Q: What does r2SCAN+rVV10 give for Pm-3m HfRu(110) on P42/mnm MgF2(110)?
A: The closest atomic contact across the interface is 2.22 Å and the interface dipole Δ is -0.21 eV.

Q: What does r2SCAN+rVV10 give for AlB2-type YSi₂ (101̄0) grown on TiCoSb (110)?
A: The closest atomic contact across the interface is 2.21 Å and the interface dipole Δ is 0.47 eV.

Q: What does r2SCAN+rVV10 give for Y₂BiO₂ (101) grown on KAuO₂ (011)?
A: The closest atomic contact across the interface is 2.13 Å and the interface dipole Δ is -1.02 eV.

Q: What does r2SCAN+rVV10 give for NdTe (100) grown on La₂SiO₅ (010)?
A: The closest atomic contact across the interface is 2.32 Å and the interface dipole Δ is 0.93 eV.

Task: estimate the r2SCAN+rVV10 result for Pt (111) grown on BeSe (111)A.
Answer: closest atomic contact across the interface 2.31 Å

Task: estimate the r2SCAN+rVV10 result for PtSb (101̄1) grown on ZnTe (110).
Answer: closest atomic contact across the interface 2.49 Å and interface dipole Δ 0.40 eV

Q: What does r2SCAN+rVV10 give for RhSi (100) grown on LaP (100)?
A: The closest atomic contact across the interface is 2.40 Å and the interface dipole Δ is 1.01 eV.

Q: What does r2SCAN+rVV10 give for P63/mmc AuSn(10-11) on F-43m InP(110)?
A: The closest atomic contact across the interface is 2.56 Å and the interface dipole Δ is -0.28 eV.

Task: estimate the r2SCAN+rVV10 result for Im-3m Na(111) on Fm-3m ZrB12(111), fit 3.
Answer: closest atomic contact across the interface 2.50 Å

Q: What does r2SCAN+rVV10 give for PtSe₂ (0001) grown on Ta₂O₅ (110), lattice match 3?
A: The closest atomic contact across the interface is 2.80 Å and the interface dipole Δ is -0.698 eV.

Task: estimate the r2SCAN+rVV10 result for Ti₂O₃ (0001) grown on Sb₂Te₃ (0001).
Answer: closest atomic contact across the interface 2.69 Å

Task: estimate the r2SCAN+rVV10 result for P63/m Nb3Se4(10-10) on Fm-3m CaTe(100).
Answer: closest atomic contact across the interface 2.86 Å and interface dipole Δ 0.24 eV

Q: What does r2SCAN+rVV10 give for Fm-3m Cu(100) on P-1 CaGe2O5(10-1)?
A: The closest atomic contact across the interface is 1.92 Å and the interface dipole Δ is -1.57 eV.

Task: estimate the r2SCAN+rVV10 result for Pm-3m TaIr3(100) on Fm-3m NaCl(100).
Answer: closest atomic contact across the interface 2.73 Å and interface dipole Δ 2.19 eV

Q: What does r2SCAN+rVV10 give for Zr₂InN (0001) grown on Ba₄Sb₂O (001)?
A: The closest atomic contact across the interface is 2.86 Å and the interface dipole Δ is 2.26 eV.

Task: estimate the r2SCAN+rVV10 result for I-42d SiO2(101) on R-3c AlF3(10-11), fit 2.
Answer: closest atomic contact across the interface 1.62 Å

Q: What does r2SCAN+rVV10 give for BaNbO₃ (100) grown on AgIn₅Se₈ (001)?
A: The closest atomic contact across the interface is 3.20 Å and the interface dipole Δ is -2.40 eV.

Q: What does r2SCAN+rVV10 give for Cu (100) grown on ZnWO₄ (110)?
A: The closest atomic contact across the interface is 1.94 Å and the interface dipole Δ is -1.35 eV.

Q: What does r2SCAN+rVV10 give for trigonal SiO₂ (101̄0) grown on MgF₂ (110)?
A: The closest atomic contact across the interface is 1.61 Å.

Task: estimate the r2SCAN+rVV10 result for F-43m CdTe(110) on C2/c CaAl4O7(11-1).
Answer: closest atomic contact across the interface 2.23 Å

Task: estimate the r2SCAN+rVV10 result for Fm-3m NdS(100) on F-43m ZnTe(100).
Answer: closest atomic contact across the interface 2.70 Å and interface dipole Δ -1.56 eV

Q: What does r2SCAN+rVV10 give for Sn (100) grown on PoO₂ (111)?
A: The closest atomic contact across the interface is 2.11 Å and the interface dipole Δ is 0.302 eV.

Task: estimate the r2SCAN+rVV10 result for Sn (100) grown on SiS₂ (010).
Answer: closest atomic contact across the interface 3.66 Å and interface dipole Δ 0.08 eV

Q: What does r2SCAN+rVV10 give for Ta₄N₅ (001) grown on Sc₂O₃ (100)?
A: The closest atomic contact across the interface is 2.02 Å and the interface dipole Δ is 1.35 eV.